TaNbMn (I4mm) / r²SCAN / σ_abs/V for a small spherical nanoparticle in water at λ = 400–700 nm 8.0 μm²/μm³ / σ_abs/V for a small spherical nanoparticle in water at λ = 700–1350 nm 3.6 μm²/μm³
PaPdCu4 (F-43m) / r²SCAN / σ_abs/V for a small spherical nanoparticle in water at λ = 400–700 nm 11 μm²/μm³ / σ_abs/V for a small spherical nanoparticle in water at λ = 700–1350 nm 5.1 μm²/μm³
C20H20F6O4PS8 (P-1) / r2SCAN+rVV10 / σ_abs/V for a small spherical nanoparticle in water at λ = 400–700 nm 4.6 μm²/μm³ / σ_abs/V for a small spherical nanoparticle in water at λ = 700–1350 nm 3.1 μm²/μm³
TiTaCu2Si4 (P4mm) / r²SCAN / σ_abs/V for a small spherical nanoparticle in water at λ = 400–700 nm 10 μm²/μm³ / σ_abs/V for a small spherical nanoparticle in water at λ = 700–1350 nm 3.3 μm²/μm³